1. Ca2Ni3PdP4 in P-4m2: r²SCAN formation energy per atom -0.87 eV/atom
2. CrO(SO4) in Pnma: r2SCAN+U average volume per atom 11.2 A^3/atom
3. Fm-3m Ar(100) on Immm Rb2PtS2(001): r2SCAN+rVV10 W_sep 0.145 J/m², minimum distance across the interface d_min 3.58 Å, interface dipole barrier 0.0204 eV
4. L21 Co2MnSi: r²SCAN charge-current spin polarization P_j (majority spin positive) 100 %, lowest Drude plasma frequency in any crystal direction 4.86 eV, ω_p (maximum over directions) 4.86 eV, resistivity × mean free path (ρλ) 12.7 10⁻¹⁶ Ω m², ρλ figure of merit along the optimum axis 12.7 10⁻¹⁶ Ω m², resistivity times electron mean free path along the axis where the product is largest 12.7 10⁻¹⁶ Ω m²
5. Tl4PaS4 in C2/m: HSE06 calculated band gap 1.55 eV
6. CaMgHgF6 in Imm2: SevenNet-l3i5 (machine-learned potential) formation energy per atom -2.92 eV/atom
7. Sc8As3PS4 in R-3m: r²SCAN reflectivity at 450 nm 31 %, reflectivity at 550 nm 28 %, reflectivity at 633 nm 24 %, reflectivity at 650 nm 23 %
8. amorphous 89SiO2–11TiO2 (mol%): r2SCAN+rVV10 (remark: a learned potential made the glass) average Born dynamical charge of oxygen -1.68 e, average Born dynamical charge of silicon 3.32 e, average Born dynamical charge of titanium 3.71 e